DFT results

Formula  Symmetry  Method  Energy of formation [eV/atom]
gallium hafnium oxide Ga2Hf2O7  C2/m  r²SCAN+rVV10  -2.83